1. monoclinic InGaZnO₄ (P2/m, No. 10), Al_Ga-N_O pair, ordered alloy phase: r2SCAN meta-GGA metastable (3+/2+) triple donor level above the valence band -0.24 eV, metastable (2+/+) double donor level above the valence band 0.22 eV, metastable (+/0) donor level above the valence band -0.12 eV
2. ferroelectric orthorhombic HfO₂, Si_Hf-Oᵢ pair: HSE06 hybrid DFT metastable (0/-) acceptor level above the valence band 2.89 eV, metastable (0/-) acceptor level below the conduction band 3.20 eV, metastable (-/2-) double acceptor level above the valence band 1.77 eV, metastable (-/2-) double acceptor level below the conduction band 4.31 eV, metastable (2-/3-) triple acceptor level above the valence band 5.66 eV, metastable (2-/3-) triple acceptor level below the conduction band 0.42 eV